DFT results

crystal	symmetry	theory	result
L12 Pt$_{3}$Ga	-	GGA-PBE	unit cell volume (Z = 1) 61.44 Å³
manganese aluminum tungsten oxide MnAl$_{7}$W$_{12}$O$_{48}$	No. 1	r2SCAN meta-GGA	unit cell volume (Z = 1) 1044 Å³
Ge$_{3}$Si$_{5}$	No. 8	DFT-LDA	unit cell volume 332.4 Å³; number of formula units Z 2; volume per atom 20.78 Å³
edgarbaileyite (Hg$_{6}$Si$_{2}$O$_{7}$)	-	PBE+D3(BJ)	unit cell volume (Z = 2) 517.3 Å³
2H-SiGe	-	PET-MAD-S 1.6 (machine-learned potential)	unit cell volume 85.65 Å³; number of atoms in the cell 4
Ba$_{2}$Sr$_{2}$Au$_{4}$AsP$_{3}$	No. 5	HSE06 hybrid DFT	unit cell volume 599.8 Å³; number of formula units Z 2
strontium vanadium manganese phosphide SrVMnP$_{2}$	No. 119	PET-OMat-S (machine-learned potential)	unit cell volume (10 atoms) 183.5 Å³
D019 WIr$_{3}$	-	GGA-PBEsol	unit cell volume (8 atoms) 114.4 Å³; volume per atom 14.29 Å³
strontium tungsten nitride Sr$_{3}$W$_{2}$N$_{6}$	No. 139	r²SCAN+rVV10	unit cell volume (22 atoms) 323.6 Å³; volume per atom 14.71 Å³
intermetallic La$_{2}$Th$_{2}$Pu	No. 139	r²SCAN+rVV10	unit cell volume 315.5 Å³; number of formula units Z 2; volume per atom 31.55 Å³
intermetallic Ni$_{4}$Cd	No. 87	r2SCAN meta-GGA	unit cell volume 121.7 Å³; number of formula units Z 2
Ge5STe4	Cm	MACE-MPA-0 (machine-learned potential)	unit cell volume 542.9 Å³; number of atoms in the cell 20
Y$_{3}$AsP$_{2}$	No. 139	r2SCAN meta-GGA	unit cell volume (Z = 2) 282.4 Å³
intermetallic Fe$_{7}$Al$_{2}$	No. 164	PET-OMat-S (machine-learned potential)	unit cell volume (9 atoms) 105.8 Å³; volume per atom 11.75 Å³
lithium niobium oxide LiNbO$_{3}$	No. 221	PET-OMat-S (machine-learned potential)	unit cell volume 63.43 Å³; number of atoms in the cell 5
intermetallic PdIn$_{2}$	No. 225	r2SCAN meta-GGA	unit cell volume 261.4 Å³; number of formula units Z 4; volume per atom 21.78 Å³
intermetallic CaGaSn	No. 156	r²SCAN+rVV10	unit cell volume 76.95 Å³; number of atoms in the cell 3
hcp Cu	-	EAM (force field)	unit cell volume 23.55 Å³; number of atoms in the cell 2; volume per atom 11.78 Å³
barium germanide BaGe$_{2}$	No. 164	DFT-LDA	unit cell volume 78.96 Å³; number of atoms in the cell 3
HfGeSe$_{3}$	No. 62	r²SCAN+rVV10	unit cell volume 519.8 Å³; number of atoms in the cell 20
In$_{3}$AsSSe$_{2}$	No. 31	GGA-PBEsol	unit cell volume (14 atoms) 396.6 Å³
intermetallic CaIrSn	No. 129	r²SCAN+rVV10	unit cell volume 136.7 Å³; number of atoms in the cell 6
InGaNAs	No. 156	GGA-PBEsol	unit cell volume 226.2 Å³; number of formula units Z 3; volume per atom 18.85 Å³
titanium niobium molybdenum oxide Ti$_{2}$NbMoO$_{8}$	No. 6	GGA-PBE	unit cell volume 134.7 Å³; number of atoms in the cell 12
gadolinium mercury carbide Gd$_{2}$HgC$_{2}$	No. 15	r2SCAN meta-GGA	unit cell volume (Z = 4) 388.0 Å³
Sc$_{7}$Ga(AsO$_{4}$)$_{8}$	No. 115	r2SCAN meta-GGA	unit cell volume 547.7 Å³; number of atoms in the cell 48
Li$_{2}$MgCl$_{2}$Br$_{2}$	No. 65	SevenNet-0+D3(BJ) (machine-learned potential)	unit cell volume (Z = 2) 283.6 Å³; volume per atom 20.26 Å³
Ba$_{2}$AlInSn$_{2}$H$_{2}$	No. 6	MACE-MPA-0 (machine-learned potential)	unit cell volume 204.1 Å³; number of formula units Z 1; volume per atom 25.51 Å³
antiperovskite Fe$_{3}$RhN	-	r2SCAN meta-GGA	unit cell volume (Z = 1) 56.50 Å³
potassium iridium zinc phosphide KIr$_{4}$ZnP$_{4}$	No. 119	r2SCAN meta-GGA	unit cell volume (20 atoms) 372.6 Å³
Mg2NbN3	P21/c	r2SCAN meta-GGA	unit cell volume (Z = 4) 252.7 Å³
FeRuPd6Ni4	C2/m	HSE06 hybrid DFT	unit cell volume (Z = 2) 333.0 Å³